Calculated properties

| Compound | Symmetry | Method | Result |
|---|---|---|---|
| Bi3SCl7 | P3m1, trigonal | r²SCAN+rVV10 | principal component of the electric field gradient at the bismuth site -29.0 ×10²¹ V/m²; Bi-site field-gradient asymmetry parameter 0.10; abs(CQ) for Bi 295 MHz; position of the highest-frequency peak in the bismuth NQR spectrum 49.2 MHz; principal component of the electric field gradient at the sulfur site -1.92 ×10²¹ V/m²; S-site field-gradient asymmetry parameter 0.00 |
| CoSeO3·H2O | P21/c, monoclinic | r²SCAN+U+rVV10 | principal component of the electric field gradient at the cobalt site 9.83 ×10²¹ V/m²; Co-site field-gradient asymmetry parameter 0.62; abs(CQ) for Co 99.8 MHz; position of the highest-frequency peak in the cobalt NQR spectrum 20.5 MHz; principal component of the electric field gradient at the selenium site -36.4 ×10²¹ V/m²; Se-site field-gradient asymmetry parameter 0.06 |